crystal; space group; case; theory; remark; result
fibrous red P; -; Si(P), Wyckoff site 2i, x = 0.08, y = 0.42, z = 0.07; r2SCAN+rVV10 with HSE06 band edges; -; "number of unpaired electrons in the +1 charge state 0.00; number of unpaired electrons in the 0 charge state 1; number of unpaired electrons in the -1 charge state 0.00"
Ag2Ta4O11; R-3c, No. 167; W(Ta), crystallographic site 6b, atomic coordinates (0, 0, 0); r2SCAN with HSE06 band edges; -; "number of unpaired electrons in the +1 charge state 0.00; number of unpaired electrons in the 0 charge state 1; number of unpaired electrons in the -1 charge state 2; number of unpaired electrons in the -2 charge state 3"
Zn2VN3; Cmc2_1, No. 36; Zn(N), 4a (0, 0.35, 0.85); r2SCAN with HSE06 band edges; further charges may be stable; "number of unpaired electrons in the +3 charge state 0.00; number of unpaired electrons in the +2 charge state 1; number of unpaired electrons in the +1 charge state 2"
MgInAlTe4; I-4, No. 82; Sc(Mg); r2SCAN+rVV10 with HSE06 band edges; -; "number of unpaired electrons in the +1 charge state 0.00; number of unpaired electrons in the 0 charge state 1; number of unpaired electrons in the -1 charge state 0.00"
c-BAs; -; V(As); r2SCAN with HSE06 band edges; further charges may be stable; "number of unpaired electrons in the -1 charge state 0.00; number of unpaired electrons in the -2 charge state 1; number of unpaired electrons in the -3 charge state 0.00"
norsethite BaMg(CO3)2; R-3c, No. 167; vanadium dopant on a Mg site; r2SCAN with HSE06 band edges; -; "number of unpaired electrons in the +3 charge state 0.00; number of unpaired electrons in the +2 charge state 1; number of unpaired electrons in the +1 charge state 2; number of unpaired electrons in the 0 charge state 3; number of unpaired electrons in the -1 charge state 4"
ordered Mg0.25Hg0.25Cd0.5S; I-42m, No. 121; Li(Hg); r2SCAN+rVV10 with HSE06 band edges; further charges may be stable; "number of unpaired electrons in the 0 charge state 1; number of unpaired electrons in the -1 charge state 0.00"
stibioclaudetite (SbAsO3); -; vanadium dopant on an As site; r2SCAN+rVV10 with HSE06 band edges; -; "number of unpaired electrons in the +2 charge state 0.00; number of unpaired electrons in the +1 charge state 1; number of unpaired electrons in the 0 charge state 2; number of unpaired electrons in the -2 charge state 2; number of unpaired electrons in the -4 charge state 2"
Al17O21N3; P1; F on O's site, site 1a at 0.84 0.58 0.82; r2SCAN with HSE06 band edges; -; "number of unpaired electrons in the +1 charge state 0.00; number of unpaired electrons in the 0 charge state 1; number of unpaired electrons in the -1 charge state 0.00"
Mg2ZnP2; P3m1, No. 156; Eu(Zn); r2SCAN with HSE06 band edges; -; "number of unpaired electrons in the +1 charge state 6; number of unpaired electrons in the 0 charge state 7"
Zr3O3N2; Cmcm; interstitial O; r2SCAN with HSE06 band edges; -; "number of unpaired electrons in the +2 charge state 2; number of unpaired electrons in the +1 charge state 1; number of unpaired electrons in the 0 charge state 0.00; number of unpaired electrons in the -2 charge state 0.00"
MgZnSe2; Cm; Li on Mg's site, site 2a at 0 0 0; r2SCAN+rVV10 with HSE06 band edges; further charges may be stable; "number of unpaired electrons in the 0 charge state 1; number of unpaired electrons in the -1 charge state 0.00"
RhSF; P3m1, No. 156; Ni(Rh); r2SCAN+rVV10 with HSE06 band edges; further charges may be stable; "number of unpaired electrons in the +1 charge state 0.00; number of unpaired electrons in the 0 charge state 1; number of unpaired electrons in the -1 charge state 2"
ordered ZnSnAs1.5P0.5; C2, No. 5; V(P); r2SCAN+rVV10 with HSE06 band edges; further charges may be stable; "number of unpaired electrons in the 0 charge state 1; number of unpaired electrons in the -1 charge state 0.00"
WO3; P2_1/c, No. 14; Fe(i); r2SCAN with HSE06 band edges; further charges may be stable; "number of unpaired electrons in the +4 charge state 4; number of unpaired electrons in the +3 charge state 5; number of unpaired electrons in the +2 charge state 4; number of unpaired electrons in the +1 charge state 3"
Sc2TeO6; P4_2/mnm, No. 136; Mn(Sc); r2SCAN with HSE06 band edges; -; "number of unpaired electrons in the +1 charge state 3; number of unpaired electrons in the 0 charge state 4; number of unpaired electrons in the -1 charge state 5; number of unpaired electrons in the -4 charge state 4"
Au2(Se2O5)(SeO3)2; C2/c, No. 15; Au(i); r2SCAN with HSE06 band edges; further charges may be stable; "number of unpaired electrons in the +3 charge state 0.00; number of unpaired electrons in the +2 charge state 1; number of unpaired electrons in the +1 charge state 0.00"
wolframite InTaO4; P2/c; Sn on In's site; r2SCAN with HSE06 band edges; -; "number of unpaired electrons in the +1 charge state 0.00; number of unpaired electrons in the 0 charge state 1; number of unpaired electrons in the -1 charge state 0.00"
In2Ti2O7; C2/m, No. 12; Ti(i); r2SCAN with HSE06 band edges; -; "number of unpaired electrons in the +4 charge state 0.00; number of unpaired electrons in the +3 charge state 1; number of unpaired electrons in the +2 charge state 0.00; number of unpaired electrons in the +1 charge state 1; number of unpaired electrons in the 0 charge state 2"
B-Nb2O5; -; Mo(Nb); r2SCAN with HSE06 band edges; further charges may be stable; "number of unpaired electrons in the +1 charge state 0.00; number of unpaired electrons in the 0 charge state 1; number of unpaired electrons in the -2 charge state 3"
AgCuAl2O4; P-6m2; O vacancy, site 2g at 0 0 0.18; r2SCAN with HSE06 band edges; further charges may be stable; "number of unpaired electrons in the +2 charge state 0.00; number of unpaired electrons in the +1 charge state 1; number of unpaired electrons in the 0 charge state 0.00"
ordered Mg0.4Cd0.2Zn0.4Te; I-4m2, No. 119; Li(Cd); r2SCAN+rVV10 with HSE06 band edges; further charges may be stable; "number of unpaired electrons in the 0 charge state 1; number of unpaired electrons in the -1 charge state 0.00"
rutile SnO2; P4_2/mnm, No. 136; Ni(Sn); r2SCAN with HSE06 band edges; -; "number of unpaired electrons in the +2 charge state 0.00; number of unpaired electrons in the 0 charge state 0.00; number of unpaired electrons in the -1 charge state 1; number of unpaired electrons in the -2 charge state 2"
Cu2ZnSnS4; Pmn2_1, No. 31; Zn(Sn); r2SCAN with HSE06 band edges; -; "number of unpaired electrons in the 0 charge state 0.00; number of unpaired electrons in the -1 charge state 1; number of unpaired electrons in the -2 charge state 0.00"
Ga2Al2As2O9; Pbam, No. 55; vanadium dopant on an As site; r2SCAN with HSE06 band edges; -; "number of unpaired electrons in the +2 charge state 0.00; number of unpaired electrons in the +1 charge state 1; number of unpaired electrons in the 0 charge state 2; number of unpaired electrons in the -1 charge state 1"
AgI3O8; Pnc2, No. 30; O(i); r2SCAN with HSE06 band edges; -; "number of unpaired electrons in the +1 charge state 1; number of unpaired electrons in the 0 charge state 0.00; number of unpaired electrons in the -1 charge state 1; number of unpaired electrons in the -2 charge state 0.00"
boron subarsenide (B6As); -; V(As); r2SCAN with HSE06 band edges; -; "number of unpaired electrons in the +1 charge state 0.00; number of unpaired electrons in the 0 charge state 1; number of unpaired electrons in the -2 charge state 1"
huanzalaite (MgWO4); -; V(O), 4g site at (0.28, 0.39, 0.06); r2SCAN with HSE06 band edges; further charges may be stable; "number of unpaired electrons in the +2 charge state 0.00; number of unpaired electrons in the +1 charge state 1; number of unpaired electrons in the 0 charge state 0.00"
BaTaF7; Pa-3; F vacancy, site 24d at 0.1 0.13 0.77; r2SCAN with HSE06 band edges; -; "number of unpaired electrons in the +1 charge state 0.00; number of unpaired electrons in the 0 charge state 1"
MgSnAsP; I2_12_12_1, No. 24; V(Sn); r2SCAN+rVV10 with HSE06 band edges; further charges may be stable; "number of unpaired electrons in the +2 charge state 0.00; number of unpaired electrons in the +1 charge state 1; number of unpaired electrons in the 0 charge state 0.00"
CuNbO3; C2/m; Nb vacancy, site 4h at 0 0.2 0.5; r2SCAN with HSE06 band edges; -; "number of unpaired electrons in the -4 charge state 1; number of unpaired electrons in the -5 charge state 0.00"
Ti2O(PO4)2; P-1, No. 2; V(Ti), Wyckoff site 2i, x = 0.14, y = 0.38, z = 0.31; r2SCAN with HSE06 band edges; -; "number of unpaired electrons in the +2 charge state 0.00; number of unpaired electrons in the +1 charge state 1; number of unpaired electrons in the 0 charge state 0.00; number of unpaired electrons in the -1 charge state 1; number of unpaired electrons in the -2 charge state 0.00; number of unpaired electrons in the -3 charge state 1"